- orthorhombic lanthanum scandate (space group Pnma, No. 62), +0.8% biaxial strain in the (001) plane: r2SCAN meta-GGA strain energy E_s 1.425 meV/atom, average of the two in-plane principal stresses (tension taken as positive) 2.118 GPa
- NaIn2GaI4 (space group P2/m, No. 10), -0.75% uniaxial strain along [001]: GGA-PBEsol strain energy E_s 0.086 meV/atom, longitudinal stress in uniaxial tension (+) or compression (−) -0.101 GPa
- HfRuIrAl (space group F-43m, No. 216), +1% uniaxial strain along [111]: DFT-LDA strain energy E_s 1.332 meV/atom, longitudinal stress in uniaxial tension (+) or compression (−) 3.098 GPa
- beta-CuCNS (space group P63mc, No. 186), +3.6% shear strain between [0001] and [1-100]: r2SCAN meta-GGA strain energy E_s 0.561 meV/atom, τ 0.296 GPa
- KLaSn2O6 (space group P4/mmm, No. 123), +2.4% uniaxial strain along [100]: GGA-PBEsol strain energy E_s 5.473 meV/atom, longitudinal stress in uniaxial tension (+) or compression (−) 5.535 GPa
- zinc blende boron phosphide, -3% biaxial strain in the (110) plane, other dimensions held: GGA-PBEsol strain energy E_s 32.71 meV/atom, average of the two in-plane principal stresses (tension taken as positive) -15.42 GPa
- NaHS (space group I4/m), -2.4% biaxial strain in the (001) plane: DFT-LDA strain energy E_s 4.302 meV/atom, average of the two in-plane principal stresses (tension taken as positive) -1.925 GPa
- ilmenite zinc metastannate, -3% uniaxial strain along [0001]: rigid-ion Morse (force field) strain energy E_s 6.534 meV/atom, longitudinal stress in uniaxial tension (+) or compression (−) -6.242 GPa
- 3R-molybdenum disulfide, +3.6% shear strain between [1-100] and [0001]: GFN1-xTB (tight binding) (remark: doubtful: it relaxed to a cell whose proportions differ from the given one's by over 8%) strain energy E_s 0.762 meV/atom, τ 0.405 GPa
- wurtzite-derived Mg2PN3, -2% biaxial strain in the (100) plane: GGA-PBEsol strain energy E_s 7.716 meV/atom, average of the two in-plane principal stresses (tension taken as positive) -5.560 GPa
- GaAl3N2As2 (space group Cm), -1% biaxial strain in the (010) plane: PET-MAD-S 1.6 (machine-learned potential) strain energy E_s 2.095 meV/atom, average of the two in-plane principal stresses (tension taken as positive) -2.135 GPa
- α-beryllium oxide, +1.5% biaxial strain in the (11-20) plane, other dimensions held: DFT-LDA strain energy E_s 5.068 meV/atom, average of the two in-plane principal stresses (tension taken as positive) 8.178 GPa